Calculated properties

Rh5Pd4 (I4/mmm); N12 (remark: doubtful: it includes the strain energy of another functional's geometry); enthalpy of formation: 0.1 eV per atom
NbOIBr2 (C2); r2SCAN+rVV10; stiffness coefficient c44: 10.3 GPa; stiffness coefficient c55: 9.1 GPa; stiffness coefficient c66: 9.0 GPa; stiffness coefficient c15: -0.4 GPa; stiffness coefficient c25: 1.3 GPa; stiffness coefficient c35: 1.1 GPa
Rb2PuO2Cl4 (C2/m); r2SCAN+U; depth of the other spin channel's band edge below the valence band maximum: 0.27 eV; opposite-spin conduction band edge above the CBM: 0.31 eV
CuNi3Se4 (P-4m2); DFT (r2SCAN); highest spin moment in any atom-centred sphere: 0.69 μB; energy of the lowest competing magnetic order relative to the lowest altermagnetic order: -14 meV per magnetic atom
Sc2PdSi3 (Fmmm); DFT (r2SCAN); stiffness coefficient c11: 134 GPa; stiffness coefficient c12: 52.1 GPa; stiffness coefficient c13: 53.9 GPa; stiffness coefficient c22: 266 GPa; stiffness coefficient c23: 120 GPa; stiffness coefficient c33: 265 GPa
Dy2Ir3Ge5 (Ibam); DFT (r2SCAN); enthalpy of formation: -0.8 eV per atom
Nb3Ir2Pt (P4/mmm); DFT (r2SCAN); V/N: 16 A^3/atom
In2GeS (I-42d); r2SCAN+rVV10; in-plane electron effective mass m*ab: 0.050 m₀; electron effective mass along [001]: 0.044 m₀
InSe3 (P1), As_Se, Wyckoff position 1a (0.98, 0.73, 0.35); DD-RSH-CAM (remark: further charges may be stable); (0/1-) charge transition level above the VBM: 0.51 eV; (0/1-) charge transition level below the CBM: 1.08 eV
ScHf3N4 (Pm-3m); DFT (r2SCAN); crystal density: 11.52 g/cm³; formation energy ΔEcp relative to the most competing phases: 7 meV atom⁻¹; E_coh per atom: 7.34 eV per atom; density of states at the Fermi energy: 0.25 per eV per atom
Mg4Nb2O9 (P-3c1), at T = 600 K; DFT (r2SCAN); median phonon MFP for thermal transport: 20 nm; median vg (heat carriers): 4.1 km/s; median lifetime of heat-carrying phonons: 4.0 ps
HfSiO4 (I41/amd), Ti on Hf's site next to a vacancy of O; hybrid DFT (HSE06) (remark: some electrons of Ti_Hf–v_O(-3) may be the host's own); (2-/3-) charge transition level above the VBM: 6.94 eV; (2-/3-) charge transition level below the CBM: 0.30 eV
MnPt (Pmma); WC; total magnetic moment per atom: 0.0 Bohr magnetons per atom
Cu2OCl2 (Fddd); v2-sregTM; average DOS within approximately ±0.4 eV of the Fermi level: 0.694 states/eV per atom
CdSnS2 (C2/m), (001)-plane biaxial strain: +2.4%; DFT-PBEsol; strain-induced change in total energy: 8.619 meV atom⁻¹; mean biaxial stress (tension positive): 2.587 GPa
Au2ZnIn (P4mm); DFT (r2SCAN); Au-5d N(EF) per eV per Au atom: 0.049; Zn-3d N(EF) per eV per Zn atom: 0.005; In-5s N(EF) per eV per In atom: 0.097; In-5p N(EF) per eV per In atom: 0.29
Mn7Co5Po2 (Amm2); r2SCAN with spin-orbit coupling in second variation; r2SCAN orbital moment on the atom with the largest magnetic moment: 0.047 μB
Ba4SnSb (I4_1/amd), Mössbauer hyperfine parameters of 119Sn; DFT (r2SCAN); isomer shift at Sn nuclei (CaSnO3 or SnO2 standard): 1.88 mm/s; quadrupolar splitting for Sn: -0.02 mm/s
K2SnAs2S6 (P-3), hole carriers; r2SCAN with spin–orbit coupling; (PF/τ)_max (300 K): 19 ×10¹⁰ W/(m K² s); (PF/τ)_max (600 K): 31 ×10¹⁰ W/(m K² s); (PF/τ)_max (900 K): 38 ×10¹⁰ W/(m K² s)
Be2CdSSe2 (Cmc2_1); DFT (r2SCAN); lowest zone-centre optic mode frequency (negative when imaginary): 62.93 cm⁻¹
Y4RhAu3 (P4/mmm); DFT (r2SCAN); stiffness coefficient c11: 148 GPa; stiffness coefficient c12: 75.2 GPa; stiffness coefficient c13: 77.3 GPa; stiffness coefficient c33: 141 GPa; stiffness coefficient c44: 31.1 GPa; stiffness coefficient c66: 36.4 GPa
In4NPSb2 (I-4); DFT-PBEsol; arithmetic mean of the Voigt and Reuss shear moduli: 26.11 GPa; aggregate Young's modulus Y (VRH): 68.78 GPa; C11: 87.68 GPa; C12: 50.43 GPa; C13: 51.71 GPa; C33: 81.10 GPa
VInO2 (R-3m); rMS-RPBEl (remark: doubtful: the cells may be in different spin or electronic states, so their differences needn't come from the stated change); enthalpy of formation: -1.7 eV per atom
Fm-3m MgO(100) on Pnma SrCaSi(100); r2SCAN+rVV10 with HSE06 band edges; ΔEv (film relative to the substrate): -4.39 eV; ΔEc (film relative to the substrate): 1.46 eV
SnC2O4 (C2/c), hole carriers; r2SCAN with spin–orbit coupling; (PF/τ)_max (300 K): 27 ×10¹⁰ W/(m K² s); (PF/τ)_max (600 K): 42 ×10¹⁰ W/(m K² s); (PF/τ)_max (900 K): 46 ×10¹⁰ W/(m K² s)
NaTl3Mn2Br9 (P-3m1); r2SCAN+U+rVV10; total magnetic moment per atom: 0.6 Bohr magnetons per atom
NiSO4 (Pmn2_1), at T = 600 K; r2SCAN+U; lattice thermal conductivity κL: 3.2 W m⁻¹ K⁻¹; kL (no isotope scattering): 3.3 W m⁻¹ K⁻¹; lattice thermal conductivity of a polycrystal with 100 nm grains: 2.6 W m⁻¹ K⁻¹; phonon thermal diffusivity: 0.95 mm²/s; isochoric heat capacity per unit volume: 3.40 MJ/(m³ K); Cv-weighted anharmonic phonon linewidth as % of frequency: 3.7
C4H4O2 (P-1); r2SCAN+rVV10; shear modulus G: 5.6 GPa; Young modulus: 14.8 GPa; Poisson's ratio ν: 0.32; crystal density: 1.46 g/cm³; K: 11.8 GPa; universal anisotropy: 6.0
YCu2 (Imma); DFT (r2SCAN); crystal density: 6.77 g/cm³; formation energy ΔEcp relative to the most competing phases: -17 meV atom⁻¹; E_coh per atom: 4.22 eV per atom; density of states at the Fermi energy: 0.60 per eV per atom
K3Cr3TiO8 (R-3m); r2SCAN+U; total magnetic moment per atom: 0.0 Bohr magnetons per atom
TeO2 (Pmc21), holes; HSE06 with spin–orbit coupling; (PF/τ)_max (300 K): 11 ×10¹⁰ W/(m K² s); (PF/τ)_max (600 K): 25 ×10¹⁰ W/(m K² s); (PF/τ)_max (900 K): 37 ×10¹⁰ W/(m K² s)
LiIrTe2 (P-3m1); PET-OMAD-S (machine-learned potential) (remark: without LO-TO splitting); highest-frequency Γ mode without LO–TO splitting: 331 cm⁻¹